First-principles data

Q: What does r2SCAN+rVV10 give for Rb₂Ce₂S₅ (Cmce)?
A: The effective electron mass in the c direction is 14 mₑ and the me* along b is 14 mₑ.